Computed values

r²SCAN run on HfZrRhCu (Amm2) finished: DOS at the Fermi level = 0.82 per eV per atom
r²SCAN run on SrNiIn3 (I4mm) finished: DOS at the Fermi level = 0.51 per eV per atom
r²SCAN run on BaBi2O5 (Cmcm) finished: DOS at the Fermi level = 0.055 per eV per atom
r²SCAN+rVV10 run on NaAg2TcBr8 (P2/m) finished: DOS at the Fermi level = 0.26 per eV per atom